First-principles data

r2SCAN with HSE06 band edges run on Al2GeSe (space group I-42d), Se vacancy (remark: further charges may be stable) finished: free-to-bound emission linewidth at room temperature (electron capture in charge state +2) = 0.32 eV
r2SCAN with HSE06 band edges run on barium tin oxide (BaSn2O3) (space group C2/c), Co dopant on a Sn site (Co_Sn) (remark: further charges may be stable) finished: photoluminescence linewidth at room temperature for recombination of a valence-band hole with the defect in charge state -1 = 0.47 eV
r2SCAN with HSE06 band edges run on β-Ge3N4 (space group P63/m), Si on N's site, site 6h at 0.33 0.3 0.25 finished: photoluminescence linewidth at room temperature for recombination of a valence-band hole with the defect in charge state -1 = 0.54 eV
r2SCAN+rVV10 with HSE06 band edges run on magnesium cadmium sulfide (MgCd4S5) (space group I-4), vacancy on the Cd sublattice (V_Cd) (remark: further charges may be stable) finished: free-to-bound emission linewidth at room temperature (electron capture in charge state -1) = 0.42 eV
r2SCAN with HSE06 band edges run on strontium rhodium tantalum oxide (Sr2RhTaO6) (space group I4/m), antisite Rh on the Ta sublattice (Rh_Ta) (remark: further charges may be stable) finished: photoluminescence linewidth at room temperature for recombination of a valence-band hole with the defect in charge state -2 = 0.36 eV
r2SCAN with HSE06 band edges run on barium fluorogermanate (space group R-3m), K dopant on a Ba site (K_Ba) (remark: further charges may be stable) finished: free-to-bound emission linewidth at room temperature (electron capture in charge state 0) = 0.89 eV
DD-RSH-CAM run on TiSn3O8 (space group Immm), Sb on Sn's site, site 2b at 0 0.5 0.5 (remark: further charges may be stable) finished: photoluminescence linewidth at room temperature for recombination of a valence-band hole with the defect in charge state 0 = 0.68 eV
r2SCAN with HSE06 band edges run on Ag2SnGeS4 (space group Pmn21), Sb dopant on a Sn site (Sb_Sn) finished: photoluminescence linewidth at room temperature for recombination of a valence-band hole with the defect in charge state 0 = 0.42 eV
r2SCAN with HSE06 band edges run on YAl₃N₄ (space group Cm, no. 8), Mn-on-Y substitution (remark: Its formation energy is below zero at every Fermi level, so either the crystal takes up this defect in bulk, or a competing phase that would limit it isn't listed) finished: free-to-bound emission linewidth at room temperature (electron capture in charge state +1) = 0.64 eV
r2SCAN with HSE06 band edges run on alpha-PbO2-type magnesium difluoride, H interstitial (H_i) finished: photoluminescence linewidth at room temperature for recombination of a valence-band hole with the defect in charge state -1 = 1.07 eV
r2SCAN with HSE06 band edges run on potassium scandium oxide (KScO2) (space group R-3m), K interstitial (K_i) (remark: further charges may be stable) finished: photoluminescence linewidth at room temperature for recombination of a valence-band hole with the defect in charge state 0 = 0.62 eV
r2SCAN+rVV10 with HSE06 band edges run on olivine-type Ca2SiSe4, F dopant on a Se site (F_Se), Wyckoff position 4c at (0.41, 0.25, 0.25) (remark: further charges may be stable) finished: photoluminescence linewidth at room temperature for recombination of a valence-band hole with the defect in charge state -1 = 0.52 eV